At the DFT-r2SCAN level, Pd2As (P-62m, #189) shows a volume of the conventional unit cell (9 atoms) of 140.8 Å³.
According to r²SCAN+rVV10, AlGaZnNi (F-43m, #216) has a unit cell volume of 210.2 Å³ and a number of formula units Z of 4.
According to PBE+D3(BJ), MoWSe4 (P-6m2, #187) has a volume of the conventional unit cell of 118.8 Å³, a number of formula units Z of 1 and a volume per atom of 19.80 Å³.
According to r²SCAN+rVV10, Ru2Y2I (P6_3/mmc, #194) has a conventional cell volume (Z = 2) of 257.5 Å³.
According to r²SCAN+rVV10, half-Heusler NiMgSb has a unit-cell volume of 217.4 Å³ and a number of formula units Z of 4.
At the DFT-r2SCAN level, wurtzite MnN shows a unit cell volume (4 atoms) of 44.04 Å³ and a volume per atom of 11.01 Å³.
At the PBEsol, at 300 K with vibrations, on the crystal relaxed again in that level, alpha-Cr2O3 shows a conventional cell volume (hexagonal axes) of 281.4 Å³ and a number of formula units Z of 6.
According to bond-order (force field), CdZnTe2 (P-4m2, #115) has a unit-cell volume of 244.8 Å³ and a number of formula units Z of 2.
According to SevenNet-0 (machine-learned potential), ordered Sr0.75Ca0.25H2 (I4/mmm, #139) has a unit-cell volume of 377.4 Å³ and a number of atoms in the cell of 24.
According to PET-OMat-S (machine-learned potential), SnGeSSe (R3m, #160) has a unit cell volume (hexagonal axes) of 296.8 Å³ and a number of formula units Z of 3.
According to r²SCAN+rVV10, KBa4O5 (Immm) has a volume of the unit cell (Z = 2) of 411.2 Å³ and a volume per atom of 20.56 Å³.
At the PET-OMat-S (machine-learned potential) level, Zn2Cd2CaTe5 (R3m, #160) shows a cell volume V (hexagonal axes, 30 atoms) of 1052 Å³ and a volume per atom of 35.06 Å³.
At the r²SCAN+D3(BJ) level, GaV5 (P2/m, #10) shows a conventional cell volume of 78.80 Å³ and a number of formula units Z of 1.
At the DFT (LDA) level, zincblende ZnSe shows a cell volume (Z = 4) of 172.6 Å³.
According to PBE+D3(BJ), NbSSe (P-6m2, #187) has a volume of the unit cell of 119.5 Å³ and a number of formula units Z of 2.
According to DFT-PBEsol, CoAgSn8 (C222) has a unit cell volume of 465.8 Å³ and a number of formula units Z of 2.